Computed values

| formula | space group | theory | result |
|---|---|---|---|
| ThRhAl | P$\bar{6}$2m | r2SCAN meta-GGA | interband ε2 (0.5 eV) 88; interband ε2 (0.75 eV) 53; interband ε2 (1 eV) 37; interband ε2 (1.25 eV) 30; interband ε2 (1.5 eV) 30; interband ε2 (2 eV) 18 |
| Li$_{2}$Y$_{2}$Ge$_{3}$ | Cmcm | r2SCAN meta-GGA | interband ε2 (0.5 eV) 39; interband ε2 (0.75 eV) 25; interband ε2 (1 eV) 18; interband ε2 (1.25 eV) 15; interband ε2 (1.5 eV) 15; interband ε2 (2 eV) 19 |
| TcRu | P$\bar{6}$m2 | r2SCAN meta-GGA | interband ε2 (0.5 eV) 79; interband ε2 (0.75 eV) 44; interband ε2 (1 eV) 33; interband ε2 (1.25 eV) 36; interband ε2 (1.5 eV) 33; interband ε2 (2 eV) 49 |
| Sc$_{4}$NiCu$_{2}$Zn | R$\bar{3}$m | r2SCAN meta-GGA | interband ε2 (0.5 eV) 93; interband ε2 (0.75 eV) 31; interband ε2 (1 eV) 13; interband ε2 (1.25 eV) 7.4; interband ε2 (1.5 eV) 8.0; interband ε2 (2 eV) 8.4 |
| CaNi2H6 | P6/mmm | r2SCAN meta-GGA | interband ε2 (0.5 eV) 5.4; interband ε2 (0.75 eV) 9.0; interband ε2 (1 eV) 9.7; interband ε2 (1.25 eV) 7.5; interband ε2 (1.5 eV) 6.1; interband ε2 (2 eV) 4.2 |
| Hf$_{5}$ZnSn$_{3}$ | P6$_{3}$/mcm | r2SCAN meta-GGA | interband ε2 (0.5 eV) 60; interband ε2 (0.75 eV) 30; interband ε2 (1 eV) 19; interband ε2 (1.25 eV) 21; interband ε2 (1.5 eV) 21; interband ε2 (2 eV) 16 |
| Ag2CdSnS4 | Pm | r2SCAN+rVV10 | interband ε2 (0.5 eV) 2.9; interband ε2 (0.75 eV) 2.3; interband ε2 (1 eV) 2.0; interband ε2 (1.25 eV) 1.6; interband ε2 (1.5 eV) 1.5; interband ε2 (2 eV) 2.1 |
| IrAlSi | Amm2 | r2SCAN meta-GGA | interband ε2 (3 eV) 11; interband ε2 (5 eV) 12 |